We ran r2SCAN meta-GGA on a neutral O vacancy (5-fold site) in LiBa4Ta3O12 (Im-3m) (40-atom cell, from the pure elements) and found that its energy of formation is 6.35 eV. When a neutral Ag vacancy in Ag2ZnSiS4 (Pc) (site 2a at 0.23 0.32 0.75, Ag-rich) is calculated with r2SCAN meta-GGA, the energy of formation is 1.13 eV. When a neutral Sn vacancy defect (site 1 of 2) in PtSn2HfS8 (P3m1, no. 156) (supercell size: 36 atoms, reference: pure elements) is calculated with SevenNet-l3i5 (machine-learned potential) (remark: doubtful: it includes the strain energy of another functional's geometry), the energy of formation is 3.05 eV. We ran PET-OMAD-S (machine-learned potential) on a neutral B vacancy (site 1 of 3) in Ta2NbMoB4 (Amm2) (24-atom cell, from the pure elements) and found that its energy of formation is 2.39 eV. We ran optB86b-vdW on a neutral Ta vacancy defect in Al4Co2TaTi (Pmm2, no. 25) (supercell size: 32 atoms, reference: pure elements) (remark: doubtful: it includes the strain energy of another functional's geometry) and found that its energy of formation is 1.16 eV. When a neutral O vacancy defect (3-fold site) in ZrLaBa2O6 (C2/m, no. 12) (supercell size: 30 atoms, reference: pure elements) is calculated with r2SCAN meta-GGA, the energy of formation is -0.34 eV. When neutral antisite Ta on the Ga sublattice in gallium tantalate (I41md, no. 109) (supercell size: 48 atoms, reference: pure elements) is calculated with LAK (remark: doubtful: it includes the strain energy of another functional's geometry), the energy of formation is -0.88 eV. When a neutral Nb vacancy defect in Nb2Sr4O9 (P63/m, no. 176) (under niobium-rich conditions) is calculated with r2SCAN meta-GGA, the energy of formation is 13.75 eV. We ran DFT (PBEsol) on a neutral Ba vacancy defect (20-fold site) in Rh7Ba3B2 (C2/m, no. 12) (supercell size: 36 atoms, reference: pure elements) and found that its energy of formation is 2.77 eV. We ran r²SCAN+SOC on a neutral As vacancy defect (site 2 of 2) in La6As3TeSe2 (P-1, no. 2) (supercell size: 36 atoms, reference: pure elements) (remark: doubtful: it includes the strain energy of another functional's geometry) and found that its energy of formation is 4.57 eV. When a neutral Ge vacancy in Zn2SnGeAs4 (I-4) (Ge-rich) is calculated with r2SCAN meta-GGA (remark: ends as As on Ge's site beside a vacancy of As), the energy of formation is 1.78 eV. We ran r2SCAN meta-GGA on a neutral Ag vacancy defect in VAgF6 (R-3, no. 148) (supercell size: 32 atoms, reference: pure elements) and found that its energy of formation is 2.12 eV.